First-principles data

We ran r²SCAN+U+rVV10 on Cs3TiCl6 [C2/c, No. 15] and found that its absolute difference between majority- and minority-spin VBM energies is 1.76 eV and its opposite-spin CBM relative to the overall CBM is 0.61 eV. We ran r²SCAN+U on Rb2UBr6 [P2_1/c, No. 14] and found that its absolute difference between majority- and minority-spin VBM energies is 0.93 eV and its opposite-spin CBM relative to the overall CBM is 0.99 eV. We ran r²SCAN+U on Li7PuO6 [R3] and found that its absolute difference between majority- and minority-spin VBM energies is 0.65 eV and its opposite-spin CBM relative to the overall CBM is 0.38 eV. When KVCl4 [I4_1/amd, No. 141] is calculated with r²SCAN+U+rVV10, the absolute difference between majority- and minority-spin VBM energies is 1.66 eV and the opposite-spin CBM relative to the overall CBM is 0.93 eV. We ran r²SCAN+U on CaTaWO6 [P4_2nm, No. 102] and found that its absolute difference between majority- and minority-spin VBM energies is 1.33 eV and its opposite-spin CBM relative to the overall CBM is 0.37 eV. When V2Si2O7 [Fd-3m, No. 227] is calculated with r²SCAN+U, the absolute difference between majority- and minority-spin VBM energies is 1.28 eV and the opposite-spin CBM relative to the overall CBM is 1.09 eV. We ran r²SCAN+U on K3MgTi7O16 [P1, No. 1] and found that its absolute difference between majority- and minority-spin VBM energies is 3.02 eV and its opposite-spin CBM relative to the overall CBM is 0.02 eV. When Sr2VCl6 [P21/c] is calculated with r²SCAN+U+rVV10, the absolute difference between majority- and minority-spin VBM energies is 2.28 eV and the opposite-spin CBM relative to the overall CBM is 0.30 eV. We ran r²SCAN+U on Co2MnV3(PO4)6 [P1, No. 1] and found that its absolute difference between majority- and minority-spin VBM energies is 1.66 eV and its opposite-spin CBM relative to the overall CBM is 0.95 eV. When Y2CoPtO6 [P21/c] is calculated with r²SCAN+U, the absolute difference between majority- and minority-spin VBM energies is 0.14 eV and the opposite-spin CBM relative to the overall CBM is 0.03 eV. We ran r²SCAN+U on LaAlNpO6 [P-31c, No. 163] and found that its absolute difference between majority- and minority-spin VBM energies is 0.14 eV and its opposite-spin CBM relative to the overall CBM is 0.20 eV. We ran r²SCAN+U on CaMo3O(PO4)3 [P2_1/m, No. 11] and found that its absolute difference between majority- and minority-spin VBM energies is 0.37 eV and its opposite-spin CBM relative to the overall CBM is 0.80 eV.